DFT results

Sc6Zn6Sn2Si [C2/m] / DFT (LDA) / unit cell volume (30 atoms): 520.1 Å³ / volume per atom: 17.34 Å³
VMo2 [C2/m] / DFT (PBEsol) / unit cell volume (12 atoms): 173.9 Å³
CaLa3Co4Al8 [Cmcm] / DFT (r2SCAN) / unit cell volume: 1210 Å³ / number of formula units Z: 4
CsPrF4 [Pnma] / r²SCAN+rVV10 / unit cell volume (24 atoms): 415.9 Å³